First-principles data

Q: What does r2SCAN + spin-orbit coupling give for hole carriers in ordered GaAl2O5 [#58] (remark: The holes are so heavy that they may hop rather than move in bands, which the calculation assumes)?
A: The absolute Seebeck coefficient S(T = 600 K) at doping level N = 1e+18 cm⁻³ is 796 μV/K, the absolute Seebeck coefficient S(T = 600 K) at doping level N = 1e+19 cm⁻³ is 598 μV/K, the absolute Seebeck coefficient S(T = 600 K) at doping level N = 1e+20 cm⁻³ is 400 μV/K and the absolute Seebeck coefficient S(T = 600 K) at doping level N = 1e+21 cm⁻³ is 205 μV/K.

Task: estimate the r2SCAN + spin-orbit coupling result for hole carriers in CaHfO3 [#167].
Answer: absolute Seebeck coefficient S(T = 600 K) at doping level N = 1e+18 cm⁻³ 697 μV/K, absolute Seebeck coefficient S(T = 600 K) at doping level N = 1e+19 cm⁻³ 501 μV/K, absolute Seebeck coefficient S(T = 600 K) at doping level N = 1e+20 cm⁻³ 319 μV/K and absolute Seebeck coefficient S(T = 600 K) at doping level N = 1e+21 cm⁻³ 197 μV/K